| Formula | Space group | Method | Result |
|---|---|---|---|
| Fe1 Ga1 | R-3m | r²SCAN | states at the Fermi level per eV per atom of its element (Fe 3d) 0.73; states at the Fermi level per eV per atom of its element (Ga 4s) 0.037; states at the Fermi level per eV per atom of its element (Ga 4p) 0.16 |
| Ag3 S4 Ti1 | I-42m | r²SCAN | states at the Fermi level per eV per atom of its element (Ag 4d) 0.53; states at the Fermi level per eV per atom of its element (Ti 3d) 0.24; states at the Fermi level per eV per atom of its element (S 3p) 0.95 |
| Al1 Pd1 Sc1 Zn1 | F-43m | r²SCAN | states at the Fermi level per eV per atom of its element (Sc 3d) 0.78; states at the Fermi level per eV per atom of its element (Pd 4d) 0.19; states at the Fermi level per eV per atom of its element (Zn 3d) 0.015; states at the Fermi level per eV per atom of its element (Al 3p) 0.36 |
| Au6 Mg3 Mn1 | P21/m | r²SCAN | states at the Fermi level per eV per atom of its element (Mn 3d) 0.38; states at the Fermi level per eV per atom of its element (Au 5d) 0.063 |
| D0a NbPt3 | - | r²SCAN | states at the Fermi level per eV per atom of its element (Nb 4d) 0.74; states at the Fermi level per eV per atom of its element (Pt 5d) 0.36 |
| PdZn2 | Cmcm | r²SCAN | states at the Fermi level per eV per atom of its element (Pd 4d) 0.13; states at the Fermi level per eV per atom of its element (Zn 3d) 0.006 |
| PaPdCu4 | F-43m | r²SCAN | states at the Fermi level per eV per atom of its element (Pa 6d) 0.63; states at the Fermi level per eV per atom of its element (Pa 5f) 1.61; states at the Fermi level per eV per atom of its element (Pd 4d) 0.12; states at the Fermi level per eV per atom of its element (Cu 3d) 0.12 |
| Au3 Ga4 Ir1 Y2 | P-4m2 | r²SCAN | states at the Fermi level per eV per atom of its element (Y 4d) 0.79; states at the Fermi level per eV per atom of its element (Ir 5d) 0.57; states at the Fermi level per eV per atom of its element (Au 5d) 0.11; states at the Fermi level per eV per atom of its element (Ga 4s) 0.031; states at the Fermi level per eV per atom of its element (Ga 4p) 0.33 |
| Cu1 Ga1 Ru2 Sc4 | R-3m | r²SCAN | states at the Fermi level per eV per atom of its element (Sc 3d) 0.46; states at the Fermi level per eV per atom of its element (Ru 4d) 0.40; states at the Fermi level per eV per atom of its element (Cu 3d) 0.19; states at the Fermi level per eV per atom of its element (Ga 4s) 0.060; states at the Fermi level per eV per atom of its element (Ga 4p) 0.55 |
| Li1 S2 Sn1 | R-3m | r²SCAN | states at the Fermi level per eV per atom of its element (Sn 5s) 0.49; states at the Fermi level per eV per atom of its element (Sn 5p) 0.030; states at the Fermi level per eV per atom of its element (S 3p) 0.40 |
| NbV5Sb2 | P-4m2 | r²SCAN | states at the Fermi level per eV per atom of its element (Nb 4d) 0.29; states at the Fermi level per eV per atom of its element (V 3d) 0.55; states at the Fermi level per eV per atom of its element (Sb 5s) 0.002; states at the Fermi level per eV per atom of its element (Sb 5p) 0.016 |
| BaLa14Y | Amm2 | r²SCAN | states at the Fermi level per eV per atom of its element (Ba 5d) 0.70; states at the Fermi level per eV per atom of its element (La 5d) 0.80; states at the Fermi level per eV per atom of its element (La 4f) 0.094; states at the Fermi level per eV per atom of its element (Y 4d) 0.87 |